Calculated properties

Q: What does r2SCAN give for Ba₂BiIr₃O₁₂ (C2/m)?
A: The N(EF) including spin-orbit coupling is 0.38 per eV per atom.

Task: estimate the r2SCAN result for Ag4Au2Ga (P-1).
Answer: N(EF) including spin-orbit coupling 0.29 per eV per atom